Simulation summary

rhombohedral Nb-Al compound NbAl₄ in No. 166 / MACE-MPA-0 (machine-learned potential) / lowest optical phonon at the zone centre (negative if imaginary) 80.17 cm⁻¹
trigonal tantalum silicide (Ta₂Si) in No. 164 / MACE-MPA-0 (machine-learned potential) / lowest optical phonon at the zone centre (negative if imaginary) 88.54 cm⁻¹
cubic potassium barium phosphide (KBaP) in No. 216 / PBEsol+D3(BJ) / lowest optical phonon at the zone centre (negative if imaginary) 122.7 cm⁻¹
TiWRu2 in Cmcm / DFT-PBEsol / lowest optical phonon at the zone centre (negative if imaginary) 95.23 cm⁻¹
rhombohedral Pb₃ZnSTe₃ in No. 160 / PET-OMat-S (machine-learned potential) / lowest optical phonon at the zone centre (negative if imaginary) 14.54 cm⁻¹
orthorhombic Ti-Rh compound TiRh₅ in No. 65, uniaxial [001] strain of +1% / DFT-r2SCAN / lowest optical phonon at the zone centre (negative if imaginary) 130.4 cm⁻¹
orthorhombic Ti-Ir-Pt-Au compound TiIrPtAu in No. 47 / DFT-r2SCAN / lowest optical phonon at the zone centre (negative if imaginary) 78.32 cm⁻¹
monoclinic BAl₂N₃ in No. 9 / DFT-r2SCAN / lowest optical phonon at the zone centre (negative if imaginary) 258.4 cm⁻¹ / mean electronic relative permittivity 4.482 / long-wavelength refractive index (mean over directions) 2.117
tetragonal magnesium zinc mercury sulfide (MgZnHg₂S₄) in No. 121, using the MgCdHg₂S₄ cell parameters / PET-OMAD-S (machine-learned potential) / lowest optical phonon at the zone centre (negative if imaginary) 34.50 cm⁻¹
monoclinic Co-Ni-Mn compound CoNi₃Mn₂ in No. 10, using the CoNi₃Al₂ cell parameters / DFT-PBEsol / lowest optical phonon at the zone centre (negative if imaginary) 96.42 cm⁻¹
LaZr2CoIr in Cmcm / DFT-r2SCAN / lowest optical phonon at the zone centre (negative if imaginary) 36.89 cm⁻¹
trigonal gallium indium arsenide (Ga₅In₃As₈) in No. 156 / MACE-MPA-0 (machine-learned potential) / lowest optical phonon at the zone centre (negative if imaginary) 23.27 cm⁻¹
orthorhombic Ni-Al compound Ni₅Al₃ in No. 65, (100) in-plane biaxial strain of +2% / DFT-r2SCAN / lowest optical phonon at the zone centre (negative if imaginary) 113.3 cm⁻¹
rhombohedral B₃N₂Sb in No. 155 / rev-vdW-DF2 / lowest optical phonon at the zone centre (negative if imaginary) -135.4 cm⁻¹
trigonal lanthanum scandium lutetium oxide (LaSc₂LuO₆) in No. 156 / r²SCAN+D3(BJ) / lowest optical phonon at the zone centre (negative if imaginary) 70.92 cm⁻¹ / mean electronic relative permittivity 4.591 / long-wavelength refractive index (mean over directions) 2.143 / birefringence (extraordinary less ordinary index) -0.056
tetragonal AlBN₂ in No. 115 / DFT-PBEsol / lowest optical phonon at the zone centre (negative if imaginary) 423.3 cm⁻¹ / mean lattice thermal conductivity at 300 K 113.8 W/(m K) / lattice thermal conductivity across the c axis at 300 K 121.0 W/(m K) / mean lattice thermal conductivity at 300 K with a single isotope of each element 116.5 W/(m K)